Computed values

| crystal | symmetry | theory | result |
|---|---|---|---|
| Sn2ZrTiO6 | Fm-3m | SevenNet-0 (machine-learned potential) | unit cell volume 538.9 Å³; number of atoms in the cell 40 |
| ordered Ge0.25Si0.75 | Pmn2_1 | DFT-PBEsol | cell volume (8 atoms) 165.1 Å³; volume per atom 20.64 Å³ |
| HfAg | P4/nmm | HSEsol | unit cell volume 75.96 Å³; number of formula units Z 2; volume per atom 18.99 Å³ |
| Hg4SeTe3 | P-43m | SevenNet-0+D3(BJ) (machine-learned potential) | conventional cell volume 271.3 Å³; number of formula units Z 1 |
| Co4Al2Si3Ge | Cm | DFT-PBEsol | volume of the unit cell 246.2 Å³; number of formula units Z 2; volume per atom 12.31 Å³ |
| 2H-PbI2 | P-3m1 | SevenNet-l3i5+D3(BJ) (machine-learned potential) | unit-cell volume (3 atoms) 126.0 Å³ |
| SrTiF4 | I4_1/amd | DFT-r2SCAN | cell volume (24 atoms) 326.4 Å³; volume per atom 13.60 Å³ |
| Mn3Co5RuBi3 | Imm2 | MACE-MPA-0 (machine-learned potential) | volume of the conventional unit cell 356.8 Å³; number of formula units Z 2 |
| PtSi2O4 | P21/c | rev-vdW-DF2 | unit cell volume 149.9 Å³; number of atoms in the cell 14 |
| W2SeO9 | Cmmm | PET-OMAD-S (machine-learned potential) | volume of the unit cell (24 atoms) 335.8 Å³ |
| Cd2NF | I4_1/amd | DFT-r2SCAN | unit cell volume 235.6 Å³; number of formula units Z 4 |
| RuCu2Al | F-43m | DFT-PBEsol | unit cell volume (16 atoms) 199.2 Å³; volume per atom 12.45 Å³ |
| W3Re | R-3m | PET-OMat-S (machine-learned potential) | unit-cell volume (hexagonal axes, 12 atoms) 190.8 Å³; volume per atom 15.90 Å³ |
| AgP2VSe6 | C2 | r2SCAN+D3(BJ) | unit-cell volume 462.8 Å³; number of atoms in the cell 20 |
| SrHfO3 | P4/mbm | DFT (LDA) | volume of the conventional unit cell (Z = 2) 131.4 Å³ |
| KNa13LaTcSi4O20 | P1 | DFT-r2SCAN | unit-cell volume 542.0 Å³; number of formula units Z 1; volume per atom 13.55 Å³ |